[the study of doping limits (r2SCAN, against HSE06's band edges)] B5AsP4 (R3m): p-type doping limit above the valence-band top = -1.08 eV, n-type doping limit below the conduction-band bottom = -0.28 eV
[HSE06 hybrid DFT] orthorhombic Ga₂BaO₄ (Cmc2₁): calculated least direct gap = 4.93 eV, calculated band gap with spin-orbit coupling = 4.92 eV